DFT results

Within DFT (r2SCAN), Au4In2SnBi (Fmmm, #69) is found to have an EFG tensor eigenvalue Vzz for Bi of -8.05 ×10²¹ V/m², an electric field gradient asymmetry η at the bismuth nucleus of 0.41, an unsigned quadrupole coupling constant (QCC) of Bi of 82.1 MHz and a highest Bi NQR frequency of 13.5 MHz. CsBiCuCl6 (C2, #5) was studied in r2SCAN+U+rVV10, where its net magnetization equals 0.1 μ_B/atom. SrMgZnGa2 (I-4m2) was studied in r2SCAN+SOC, where its average volume per atom equals 22 Å3/atom. Within DFT (r2SCAN), YFe4B (P6/mmm, #191) is found to have a normalized volume derivative of the magnetic moment, (V/M)(dM/dV) of 0.80 and an inverse volume compressibility of 148 GPa. Within r2SCAN+rVV10, Bi4Po3Se3 (Cm) is found to have a mean atoms-in-molecules (AIM) charge on Bi of 0.83 e, a mean atoms-in-molecules (AIM) charge on Po of -0.29 e and a mean atoms-in-molecules (AIM) charge on Se of -0.82 e. Y4CdPdAg2 (P4/mmm, #123) (1 + 1 superlattice) was studied in PET-OMAD-S (machine-learned potential), where its average volume per atom equals 23 Å3/atom. Within DFT (r2SCAN), BaAg2O4 (I41/a) is found to have an electron Fröhlich parameter αe of 2.41, an electron polaron binding energy Ep of 87 meV, an electron polaron effective mass of 5.8 m_e and an effective longitudinal optical phonon frequency of 35 meV. Pt4GaAl (Cmcm, #63) was studied in DFT (r2SCAN), where its average volume per atom equals 15 Å3/atom.